DFT results

When TlSr2NaCl6 (space group No. 146) is calculated with DD-r²SCANH, the calculated bandgap energy is 7.1 eV.

When PtMn5 (space group No. 65) (applied [001]–[100] shear of +3.38%) is calculated with DFT-LDA, the calculated bandgap energy is 0.0 eV.